| compound | conventional cell volume [Å³], lab-measured |
|---|---|
| CuV2S4 (spinel, Fd-3m, 56 atoms per cell) | 943.5 |